Crystal	Space group	Method	Remark	Result
Mg2PdZr	P4/mmm	GGA-PBEsol	-	cell volume 74.27 Å³; number of formula units Z 1
AuCu4Sn	F-43m	r2SCAN meta-GGA	-	unit cell volume (24 atoms) 339.6 Å³; volume per atom 14.15 Å³
CeP2RbS6	P2_1/c	r²SCAN+rVV10	-	unit cell volume 987.6 Å³; number of atoms in the cell 40
CdFe3O4	R-3m	LDA+U	-	unit cell volume (hexagonal axes, 24 atoms) 240.7 Å³
pilsenite (Bi4Te3)	R-3m	optB88-vdW	-	conventional cell volume (hexagonal axes) 779.0 Å³; number of formula units Z 3; volume per atom 37.10 Å³
ErRh3Si2	Cccm	r2SCAN meta-GGA	-	cell volume (24 atoms) 373.2 Å³
Bi5CsTi3	P6/mmm	vdW-DF3-opt2	-	unit-cell volume 271.3 Å³; number of atoms in the cell 9
RhTaZr2	Cmmm	PET-MAD-S 1.6 (machine-learned potential)	-	volume of the conventional unit cell (8 atoms) 151.7 Å³
ramsdellite TiO2	Pnma	vdW-DF-cx	-	volume of the conventional unit cell 134.2 Å³; number of atoms in the cell 12; volume per atom 11.18 Å³
alpha-cristobalite SiO2	P41212	non-SCC DFTB (tight binding)	-	conventional cell volume (Z = 4) 162.4 Å³
AgAlCu	P-3m1	r²SCAN-L	-	conventional cell volume 87.84 Å³; number of formula units Z 2
skutterudite CeP12Ru4	-	r2SCAN meta-GGA	-	unit-cell volume (Z = 2) 523.6 Å³; volume per atom 15.40 Å³
WNb	P21/m	r2SCAN meta-GGA	-	conventional cell volume 67.09 Å³; number of formula units Z 2
Pt2SiSn	Pmn2_1	PET-OMAD-S (machine-learned potential)	-	unit cell volume 135.6 Å³; number of formula units Z 2; volume per atom 16.95 Å³
AgIn2PTe2	I-4m2	vdW-DF-cx	-	unit cell volume 377.3 Å³; number of formula units Z 2
AlCTa3	Pm-3m	optB88-vdW	-	unit-cell volume 78.67 Å³; number of formula units Z 1
SrPd2Bi	R-3m	r²SCAN+rVV10	-	cell volume (hexagonal axes, 12 atoms) 293.2 Å³; volume per atom 24.43 Å³
CuAu-ordered AsGa2Sb	-	PET-OMat-S+D3(BJ) (machine-learned potential)	-	unit-cell volume 103.4 Å³; number of atoms in the cell 4; volume per atom 25.84 Å³
HO2Sm	P2_1/m	GGA-PBEsol	-	unit cell volume 92.79 Å³; number of atoms in the cell 8
HfInNb	I4mm	mBEEF	-	unit cell volume (6 atoms) 120.0 Å³
FHg2P	R3m	GGA-PBE	-	volume of the conventional unit cell (hexagonal axes) 301.1 Å³; number of formula units Z 3; volume per atom 25.09 Å³
FeCoPdNi	Pmmm	SevenNet-l3i5 (machine-learned potential)	-	cell volume 49.15 Å³; number of formula units Z 1
SbSe3	C2	r²SCAN+rVV10	-	conventional cell volume 487.8 Å³; number of formula units Z 4
SrCaSi	Pnma	PET-MAD-S 1.6 (machine-learned potential)	-	cell volume V 362.8 Å³; number of formula units Z 4
Sr2MgRuO6	R-3	r2SCAN meta-GGA	-	unit cell volume (hexagonal axes) 363.3 Å³; number of atoms in the cell 30
In3SnTe6Y2	C2/m	r²SCAN+rVV10	-	unit cell volume 773.5 Å³; number of atoms in the cell 24
Be2SSe	P-4m2	optPBE-vdW	-	conventional cell volume 64.33 Å³; number of formula units Z 1
C8H10O2S2	P1	r²SCAN+D4	-	unit cell volume (Z = 1) 228.6 Å³
Y2InGaO6	P-6m2	GGA-PBEsol	-	cell volume 131.8 Å³; number of formula units Z 1; volume per atom 13.18 Å³
Cu2ErSi2	I4/mmm	r2SCAN meta-GGA	-	unit-cell volume 152.9 Å³; number of atoms in the cell 10
elemental sulfur	P3_121	GGA-PBE	doubtful	unit-cell volume 102.1 Å³; number of atoms in the cell 3
Co3PO4F3	R3	MACE-MPA-0 (machine-learned potential)	doubtful: it relaxed to a cell whose proportions differ from the given one's by over 8%	unit cell volume (hexagonal axes, 33 atoms) 539.8 Å³